Simulation summary

Task: estimate the r²SCAN result for a H interstitial defect in blue gold (AuIn2).
Answer: change in cell volume induced by one extra hydrogen atom 10.0 Å³ and change in total magnetization of the cell upon insertion of one H atom 0.00 Bohr magnetons